DFT results

Within PBE, Bi2VSbO8 [I-4] is found to have a unit cell volume (Z = 2) of 327.8 Å³.

Within PET-OMat-S (machine-learned potential), A15 Nb₃Au is found to have a unit cell volume (8 atoms) of 144.1 Å³ and a volume per atom of 18.02 Å³.

Cr₂CoGa [No. 225] was studied in SevenNet-l3i5 (machine-learned potential), where its unit cell volume equals 198.1 Å³, its number of formula units Z equals 4 and its volume per atom equals 12.38 Å³.

Within r2SCAN, MnPd₃PtNi₃ [No. 115] (remark: doubtful) is found to have a unit cell volume of 107.1 Å³ and a number of atoms in the cell of 8.

NbPt₃SSe₇ [No. 156] was studied in rev-vdW-DF2, where its unit cell volume (12 atoms) equals 253.4 Å³.

BiNbBr₈ [No. 12] was studied in PET-OMat-S+D3(BJ) (machine-learned potential), where its unit cell volume equals 650.2 Å³ and its number of formula units Z equals 2.

Y4RuNi3 [I4/mmm] was studied in HSE06, where its unit cell volume (32 atoms) equals 616.0 Å³.

Within PBEsol, ZrTiSi₂ [No. 31] is found to have a unit cell volume of 128.5 Å³, a number of atoms in the cell of 8 and a volume per atom of 16.07 Å³.

Within PBEsol, Ti₃Co₂Ni₂Zn [No. 8] is found to have a unit cell volume (16 atoms) of 199.4 Å³.

Within PBEsol, AlInN2 [P3m1] is found to have a unit cell volume (4 atoms) of 51.62 Å³ and a volume per atom of 12.90 Å³.

Within PBEsol, ZrGe₂ [No. 11] is found to have a unit cell volume of 106.5 Å³ and a number of formula units Z of 2.

Within r2SCAN, Ti3FePd2Al3 [P-62m] is found to have a unit cell volume (9 atoms) of 135.0 Å³.

Sr₆TiO₈ [No. 225] was studied in SevenNet-l3i5+D3(BJ) (machine-learned potential), where its unit cell volume (Z = 4) equals 1011 Å³.

Within PET-OMAD-S (machine-learned potential), InVC₂ [No. 160] is found to have a unit cell volume (hexagonal axes) of 163.4 Å³, a number of formula units Z of 3 and a volume per atom of 13.62 Å³.

Within r2SCAN+rVV10, face-centered cubic La is found to have a unit cell volume of 142.4 Å³ and a number of atoms in the cell of 4.

Within r2SCAN, murdochite-type Ni6MnO8 [Fm-3m] is found to have a unit cell volume (Z = 4) of 569.4 Å³ and a volume per atom of 9.490 Å³.

CoCuZn₄Hg₄ [No. 35] was studied in PBE, where its unit cell volume (40 atoms) equals 828.2 Å³.

Within CAM-B3LYP, Cd₅ZnSe₃STe₂ [No. 8] is found to have a unit cell volume (24 atoms) of 707.0 Å³.

Within PET-OMAD-S (machine-learned potential), 3R-InCuO₂ is found to have a unit cell volume (hexagonal axes, 12 atoms) of 163.8 Å³.

Within optB86b-vdW, NaYbP₂S₆ [No. 2] is found to have a unit cell volume (Z = 2) of 434.8 Å³.

NaFeZr₂F₁₁ [No. 12] was studied in PBE, where its unit cell volume (30 atoms) equals 448.5 Å³.

tetragonal perovskite SrHfO₃ was studied in optB88-vdW, where its unit cell volume (20 atoms) equals 273.1 Å³ and its volume per atom equals 13.65 Å³.

Within PW91, t-LaVO₄ is found to have a unit cell volume of 371.3 Å³ and a number of formula units Z of 4.

Within r2SCAN, Ba₂S₃ [No. 109] is found to have a unit cell volume (20 atoms) of 583.4 Å³.

Within rev-vdW-DF2, K₂TiN₂ [No. 164] is found to have a unit cell volume of 90.78 Å³ and a number of atoms in the cell of 5.

Sr₂MgSe₃ [No. 164] was studied in PET-OMAD-S (machine-learned potential), where its unit cell volume (6 atoms) equals 157.8 Å³ and its volume per atom equals 26.30 Å³.

Ba₂SrIr₃O₁₂ [No. 8] was studied in r2SCAN, where its unit cell volume equals 497.9 Å³ and its number of formula units Z equals 2.

BaCrHO₂ [No. 63] was studied in PBE, where its unit cell volume (Z = 8) equals 515.6 Å³.

KSbO₂ [No. 15] was studied in r2SCAN+rVV10, where its unit cell volume (Z = 4) equals 289.6 Å³.

Within r2SCAN+U, Mn₂SiO₄ [No. 74] is found to have a unit cell volume (56 atoms) of 602.6 Å³ and a volume per atom of 10.76 Å³.

NiGe2SiO7 [P21] was studied in r2SCAN+U, where its unit cell volume (Z = 2) equals 233.9 Å³.

YFeTeO₆ [No. 163] was studied in r2SCAN+U, where its unit cell volume (18 atoms) equals 224.3 Å³.